First-principles data

DFT-r2SCAN gives SrZnGe$_{3}$ (I4mm) a colour CIELAB (L*) of 77, a colour CIELAB (a*) of 1, a colour CIELAB (b*) of -4 and a colour CIELAB (C*) of 4.
r²SCAN with hybrid band edges gives an a-LaO$_{0.91}$N$_{0.39}$/4H-SiC stack (remark: a learned potential made the glass) a hole barrier of 0.0880 eV.
DFT-r2SCAN predicts that InGa2P3 (C2/m) has a volume of 22 Å³/atom.
DFT-r2SCAN predicts that TiMnCu$_{4}$Zn$_{2}$ (P4/mmm) has a states at the Fermi level per eV per atom of its element (Ti 3d) of 1.82, a states at the Fermi level per eV per atom of its element (Mn 3d) of 0.48, a states at the Fermi level per eV per atom of its element (Cu 3d) of 0.13 and a states at the Fermi level per eV per atom of its element (Zn 3d) of 0.011.
DFT-r2SCAN gives glassy zirconium-iridium-copper-tantalum (36 at.% Zr, 26 at.% Ir, 21 at.% Cu and 17 at.% Ta) (remark: a learned potential made the glass) a harmonic heat capacity (500 K) of 0.194 J/(g K) and a harmonic heat capacity (600 K) of 0.195 J/(g K).
r²SCAN+rVV10 gives IGO glass (In:Ga = 75:25) (remark: a learned potential made the glass) a density of 6.51 g/cm³.
DFT-r2SCAN predicts that KAl$_{3}$Ge$_{2}$O$_{9}$ (P6$_{3}$/mmc) has a calculated least direct gap of 4.94 eV.
r²SCAN+rVV10 predicts that stannite Ag$_{2}$ZnSnTe$_{4}$ has a formation energy of -0.2 eV/atom.